Simulation summary

compound	symmetry	method	result
LiAgZn2	Fm-3m, #225	HISS	unit cell volume 242.1 Å³; number of atoms in the cell 16; volume per atom 15.13 Å³
FrCs2Ag3Sb2	R-3m	GGA-PBEsol	unit cell volume (hexagonal axes, 24 atoms) 862.7 Å³; volume per atom 35.95 Å³